[r²SCAN+rVV10] PbMg3SeTe3 (Pmm2): hole effective mass m_h* harmonically averaged over directions = 0.722 m0
[r2SCAN] SrPtSeO6 (P312) (remark: doubtful): hole effective mass m_h* harmonically averaged over directions = 4.100 m0
[SOGGA] K2SnCl6 (P-3m1) (remark: doubtful): hole effective mass m_h* harmonically averaged over directions = 1.588 m0
[r2SCAN] GaInBaO₄ (Imma, no. 74) (remark: doubtful): hole effective mass m_h* harmonically averaged over directions = 2.590 m0